Cu2Pt3 (R-3m) by hybrid DFT (HSE06) → unit cell volume (hexagonal axes, Z = 3) 210.8 Å³, volume per atom 14.05 Å³
BaAgGa3 (I-4m2) by DFT (r2SCAN) → unit cell volume (10 atoms) 228.2 Å³
ZrNa3F8 (Cmcm) by SevenNet-l3i5+D3(BJ) (machine-learned potential) → unit-cell volume 750.8 Å³, number of atoms in the cell 48, volume per atom 15.64 Å³
InCd2Ag3Ba3Ge6 (F222) by DFT (PBEsol) → conventional cell volume 1395 Å³, number of formula units Z 4, volume per atom 23.26 Å³
Pd3Ti (P63/mmc) by DFT (r2SCAN) → unit cell volume 118.2 Å³, number of atoms in the cell 8, volume per atom 14.77 Å³
IrTaSi (Pnma) by DFT (r2SCAN) → unit cell volume (Z = 4) 176.0 Å³
Al2Ga2PAs3 (Cm) by GFN1-xTB (tight binding) → volume of the conventional unit cell 359.6 Å³, number of formula units Z 2
MoTi (Pmmn) by hybrid DFT (HSE06) → volume of the unit cell (8 atoms) 127.5 Å³, volume per atom 15.94 Å³
MoSnPtS6 (P3m1) by r2SCAN+rVV10 → conventional cell volume 180.2 Å³, number of formula units Z 1, volume per atom 20.02 Å³
AlGaInN3 (Imm2) by SevenNet-l3i5+D3(BJ) (machine-learned potential) → unit-cell volume 149.2 Å³, number of atoms in the cell 12
Ni3Ir3Ge2Si (P-62m) by SG4 → cell volume 113.7 Å³, number of atoms in the cell 9
LiMg2InSe4 (Pmn21) by r2SCAN+rVV10 → cell volume V (Z = 2) 416.5 Å³